First-principles data

CuPdTi2 (I4/mmm) by r²SCAN → D(EF) 0.74 per eV per atom
BaNi4Sn2Sr (P-6m2) by r²SCAN → D(EF) 0.66 per eV per atom
IrNb2Ru (P4/mmm) by r²SCAN → D(EF) 1.01 per eV per atom
CuMnP2Se6 (C2) by r2SCAN+rVV10 → D(EF) 0.33 per eV per atom
Ni3Pt (I4/mmm) by r²SCAN → D(EF) 1.16 per eV per atom
Hf5FeZn4 (P4/mmm) by r²SCAN → D(EF) 0.37 per eV per atom
La6SbZn5 (Cmmm) by r²SCAN → D(EF) 0.84 per eV per atom
Ca4GePd (C2/c) by r²SCAN → D(EF) 0.49 per eV per atom
AlC3Nb4 MAX phase by r²SCAN → D(EF) 0.28 per eV per atom
ScZr3C2Te2 (P3m1) by r²SCAN → D(EF) 0.35 per eV per atom
InNi4Sb (Cmcm) by r²SCAN → D(EF) 0.55 per eV per atom
Fe2Ni5Rh5 (C2/m) by r²SCAN → D(EF) 0.80 per eV per atom
La2Ni7P4 (Pmn21) by r²SCAN → D(EF) 0.53 per eV per atom
HfNi2P2Y (P63/mmc) by r²SCAN → D(EF) 0.40 per eV per atom
AlIrY2 (P21/m) by r²SCAN → D(EF) 0.71 per eV per atom
Cu3NiZr8 (P4/mmm) by r²SCAN → D(EF) 0.52 per eV per atom